Simulation summary

With Meep, on r2SCAN+rVV10 with the gap of HSE06, we obtain for PtS (platinum(II) sulfide) in P4₂/mmc, No. 131 a wire-grid extinction ratio at 248 nm of 35.7 dB and a wire-grid transmittance at 248 nm of 44 %.